Simulation summary

DFT-PBEsol predicts that RuCo₃Y₂Ge₄ (P4̄m2) has a mean atomic volume of 16 A^3/atom.